Calculated properties

We ran r²SCAN on LaMg4Ba [F-43m] and found that its conventional cell volume (24 atoms) is 742.5 Å³. When WScN3 [P21/m] is calculated with HSE06, the unit cell volume is 138.8 Å³, the number of atoms in the cell is 10 and the volume per atom is 13.88 Å³. We ran r2SCAN+rVV10 on β-magnesium molybdate and found that its unit-cell volume (Z = 8) is 635.0 Å³. When NbMo7 [Im-3m] is calculated with LDA, the volume of the unit cell is 243.6 Å³ and the number of formula units Z is 2. When Ba4Sr5Ca3 [P-1] is calculated with r²SCAN, the volume of the conventional unit cell is 674.0 Å³, the number of formula units Z is 1 and the volume per atom is 56.17 Å³. When Al3Cu12Si [P4/mmm] is calculated with r²SCAN, the volume of the conventional unit cell (16 atoms) is 190.2 Å³. We ran PBE on lead bromoiodide [P4/nmm] and found that its volume of the unit cell (Z = 2) is 228.8 Å³. When InCo3N [Pm-3m] is calculated with HSE06, the volume of the unit cell (Z = 1) is 55.36 Å³. We ran PBEsol on Ti2Si [P63/mmc] and found that its cell volume (Z = 2) is 87.93 Å³ and its volume per atom is 14.65 Å³. When Hg3NaCs4F12 [Im-3m] is calculated with r²SCAN, the volume of the conventional unit cell is 751.2 Å³, the number of atoms in the cell is 40 and the volume per atom is 18.78 Å³. When CdAgCsTe2 [I-4m2] is calculated with PET-OMAD-S (machine-learned potential), the volume of the unit cell (Z = 2) is 322.8 Å³. When In2RhMg6 [P-62m] is calculated with PBEsol, the unit cell volume (Z = 1) is 184.2 Å³ and the volume per atom is 20.47 Å³. We ran PBE+U on Ni2K2Ge2O7 [P-31m] and found that its cell volume (13 atoms) is 162.0 Å³. We ran r2SCAN+U on RbCa2PuCl8 [P2/m] and found that its conventional cell volume is 374.2 Å³ and its number of atoms in the cell is 12. When cerium disilicide [I41/amd] is calculated with r²SCAN, the unit-cell volume is 244.0 Å³ and the number of formula units Z is 4. When lithium tetraselenophosphate [Pmn21] is calculated with PET-MAD-S 1.6+D3(BJ) (machine-learned potential), the cell volume is 358.4 Å³ and the number of atoms in the cell is 16. When OsLaPO [P4/nmm] is calculated with r²SCAN, the unit cell volume is 140.0 Å³, the number of formula units Z is 2 and the volume per atom is 17.50 Å³. We ran r2SCAN+rVV10 on KAg2NpBr8 [P-1] and found that its volume of the unit cell is 382.3 Å³ and its number of atoms in the cell is 12. We ran r²SCAN on IrRh2Re [P3m1] and found that its unit cell volume is 56.40 Å³ and its number of atoms in the cell is 4. When HfSc2MgO6 [R3] is calculated with r²SCAN, the unit cell volume (hexagonal axes) is 347.4 Å³ and the number of formula units Z is 3. We ran PBEsol on RbCl2 [I4/mmm] and found that its unit cell volume (Z = 4) is 408.8 Å³. We ran SCAN+rVV10 on WMoO4Cl4 [Pm] and found that its volume of the unit cell is 234.7 Å³ and its number of atoms in the cell is 10. When Hf2TaS4Te2 [Cm] is calculated with rVV10, the conventional cell volume (18 atoms) is 443.7 Å³. When Y5Ge2O12 [C2/m] is calculated with r²SCAN, the conventional cell volume (Z = 2) is 483.0 Å³. When InSb3Se2Te4 [Cm] is calculated with MACE-MPA-0+D3(BJ) (machine-learned potential), the volume of the unit cell is 591.8 Å³ and the number of formula units Z is 2. We ran r²SCAN on TiRbSe2 [C2/c] and found that its unit cell volume is 527.4 Å³ and its number of atoms in the cell is 16. When Cd2SrK2S4 [C2/m] is calculated with MACE-MPA-0 (machine-learned potential), the volume of the unit cell (Z = 2) is 515.5 Å³ and the volume per atom is 28.64 Å³. When TaWSeTe3 [Pm] is calculated with optB88-vdW, the cell volume (Z = 2) is 314.5 Å³ and the volume per atom is 26.21 Å³. We ran r2SCAN+U on VPtO4 [P21/m] and found that its cell volume is 133.0 Å³, its number of atoms in the cell is 12 and its volume per atom is 11.08 Å³. We ran PET-MAD-S 1.6 (machine-learned potential) on ScInN2 [P3m1] and found that its volume of the conventional unit cell is 59.86 Å³ and its number of formula units Z is 1. We ran r2SCAN+rVV10 on C22Cl14 [C2/m] and found that its volume of the conventional unit cell (72 atoms) is 1258 Å³. When AlIn2 [P4/mmm] is calculated with r²SCAN, the cell volume (Z = 1) is 71.60 Å³.